Computed values

Within PET-MAD-S 1.6 (machine-learned potential), ScGaF$_6$ (Fm-3m, #225) is found to have a longitudinal sound velocity v$_l$ (polycrystalline) of 7.344 km s⁻¹, a polycrystalline transverse sound velocity of 3.925 km s⁻¹ and a Debye temperature from elastic constants of 531.3 K.
Within PET-OMat-S (machine-learned potential), NiGe$_2$ (Fm-3m, #225) is found to have a longitudinal sound velocity v$_l$ (polycrystalline) of 4.408 km s⁻¹, a polycrystalline transverse sound velocity of 1.832 km s⁻¹ and a Debye temperature from elastic constants of 246.8 K.